Simulation summary

| crystal | space group | functional | result |
|---|---|---|---|
| rhombohedral MgSiN$_{2}$ | R$\bar{3}$m | PBE | conventional cell volume (hexagonal axes) 103.1 Å³; number of atoms in the cell 12; volume per atom 8.594 Å³ |
| rhombohedral Co$_{4}$GeSi$_{3}$ | R3 | SevenNet-0 (machine-learned potential) | volume of the unit cell (hexagonal axes) 269.9 Å³; number of formula units Z 3; volume per atom 11.25 Å³ |
| tetragonal FeRh$_{2}$Pt$_{9}$ | P4/mmm | r2SCAN | cell volume V 178.0 Å³; number of formula units Z 1 |
| orthorhombic MgY$_{2}$ | Cmcm | r2SCAN | cell volume (12 atoms) 353.9 Å³ |
| MgPdGa | P-6m2 | BEEF-vdW | volume of the unit cell 51.49 Å³; number of atoms in the cell 3 |
| orthorhombic Li$_{2}$Pd$_{5}$Si | Cmcm | r2SCAN | unit cell volume (Z = 4) 444.2 Å³ |
| trigonal Ba$_{3}$Fe$_{2}$SnO$_{9}$ | P$\bar{3}$m1 | PBEsol | unit cell volume (15 atoms) 188.9 Å³ |
| half-Heusler LuPtSb | F-43m | LDA | unit cell volume 260.8 Å³; number of formula units Z 4; volume per atom 21.73 Å³ |
| orthorhombic Mg$_{2}$TiSiN$_{4}$ | Pmn2$_{1}$ | r2SCAN | unit cell volume (Z = 2) 183.5 Å³; volume per atom 11.47 Å³ |
| BaCaCuN | Cmcm | r²SCAN+D3(BJ)-ATM | unit cell volume 368.3 Å³; number of atoms in the cell 16 |
| monoclinic CaS$_{2}$O$_{5}$ | C2/c | PBEsol | unit-cell volume (Z = 4) 499.5 Å³ |
| cubic Sr$_{4}$SO$_{3}$ | Pm$\bar{3}$m | PET-OMAD-S+D3(BJ) (machine-learned potential) | unit cell volume 153.0 Å³; number of atoms in the cell 8 |
| orthorhombic Cu$_{2}$TiSe$_{2}$Te | Imm2 | PBEsol | unit cell volume (Z = 2) 273.1 Å³ |
| tetragonal La$_{4}$Sb$_{2}$Te | I$\bar{4}$2d | r²SCAN+rVV10 | volume of the conventional unit cell (28 atoms) 897.4 Å³ |
| monoclinic La$_{2}$SiBr$_{2}$ | P2$_{1}$/m | r²SCAN+rVV10 | unit cell volume (10 atoms) 286.7 Å³ |
| Zr$_{3}$AlC$_{2}$ MAX phase | P6$_{3}$/mmc | HSE06 | conventional cell volume 190.0 Å³; number of atoms in the cell 12 |